At the r2SCAN+D4 level, Zr$_2$BCl$_2$ (P$\bar{3}$m1, #164) shows a conventional cell volume of 97.50 Å³ and a number of atoms in the cell of 5. According to GFN1-xTB (tight binding), Ge$_5$Si$_4$C (Imm2, #44) has a unit-cell volume (Z = 2) of 412.6 Å³. At the DFT (r2SCAN) level, MnPd$_3$PtZn$_3$ (Pmmm, #47) shows a cell volume (Z = 1) of 113.8 Å³. According to r2SCAN+rVV10, Cs$_2$Gd$_2$TeS$_3$ (P3m1, #156) has a unit cell volume of 251.8 Å³ and a number of formula units Z of 1. At the N12 level, gamma-CuI (F$\bar{4}$3m, #216) shows a cell volume V of 217.2 Å³ and a number of atoms in the cell of 8. According to DFT (r2SCAN), KIn$_3$ (Cmcm, #63) has a conventional cell volume of 474.4 Å³ and a number of atoms in the cell of 16. At the DFT-PBEsol level, CrN (I4/mmm, #139) shows a unit cell volume (Z = 2) of 33.72 Å³ and a volume per atom of 8.430 Å³. At the r2SCAN+rVV10 level, NaAgF$_2$ (R$\bar{3}$m, #166) shows a unit-cell volume (hexagonal axes) of 156.4 Å³ and a number of formula units Z of 3. At the DFT-PBE level, Pb$_2$AsTaO$_6$ (Fm$\bar{3}$m, #225) shows a conventional cell volume of 563.7 Å³, a number of formula units Z of 4 and a volume per atom of 14.09 Å³. According to r2SCAN+rVV10, K$_4$Pt (P4/mcc, #124) has a cell volume V of 489.0 Å³, a number of formula units Z of 2 and a volume per atom of 48.90 Å³. At the DFT (r2SCAN) level, MgZrO$_3$ (R$\bar{3}$, #148) shows a volume of the unit cell (hexagonal axes) of 348.3 Å³ and a number of formula units Z of 6. According to LAK, Ta4ZnC2P (P-6m2) has a unit cell volume (8 atoms) of 114.3 Å³. According to rev-vdW-DF2, GaSeBr (P2$_1$/c, #14) has a unit cell volume (Z = 4) of 335.8 Å³ and a volume per atom of 27.98 Å³. At the DFT-PBE level, RuCoAl$_2$ (Fm$\bar{3}$m, #225) shows a cell volume V (Z = 4) of 202.1 Å³. At the r2SCAN+rVV10 level, CuMoO3 (C2/c) shows a unit cell volume of 926.4 Å³ and a number of atoms in the cell of 80. At the r2SCAN+SOC level, In$_3$AlPSb$_3$ (Amm2, #38) shows a volume of the conventional unit cell (16 atoms) of 499.1 Å³ and a volume per atom of 31.20 Å³.